Calculated properties

formula	symmetry	case	functional	remark	result
FeCoNi	I4mm	-	r2SCAN meta-GGA	elastically unstable	ρ_calc 8.66 g/cm³
melt-quenched amorphous HfTiLuOx (Hf:Ti:Lu = 60:35:5)	-	-	r2SCAN meta-GGA	a learned potential made the glass	total dielectric constant (electronic + ionic) 22.238
Sr₂Zn₃InGe₄	No. 115	-	r2SCAN meta-GGA	-	magnitude of e²qQ/h at the In site 116 MHz; highest ν_NQR(In) 19.3 MHz
Ir₈Li₃ZnGe₄	No. 139	cell parameters taken from Co₈Li₃ZnGe₄	r2SCAN meta-GGA	-	calculated VBM–CBM gap 0.00 eV
Ca4CuAu3	Pmm2	-	r2SCAN meta-GGA	-	unscreened Drude plasma frequency ħω_p 4.48 eV; lowest of the three principal unscreened plasma energies 3.74 eV; lowest plasmon excitation energy 8.32 eV; −ε1/ε2 at 633 nm 0.49; absorptance averaged over the solar spectrum in the opaque limit 37 %; visible light transmission (VLT) through a 10 nm film 42 %
calcium ferrite-type NaMn₂O₄	-	-	r2SCAN+U	-	logarithmic volume derivative of the magnetic moment 0.13; bulk modulus 110 GPa
amorphous Ti85Pb8Nb7 oxide	-	-	r2SCAN+rVV10	a learned potential made the glass	average Born dynamical charge of niobium 6.64 e; average Born dynamical charge of oxygen -2.71 e; average Born dynamical charge of lead 3.55 e; average Born dynamical charge of titanium 5.37 e
Mg₂Ni₃O₈	No. 12	-	r2SCAN+U	-	mean Bader charge on magnesium atoms 1.77 e; mean Bader charge on nickel atoms 1.56 e; mean Bader charge on oxygen atoms -1.03 e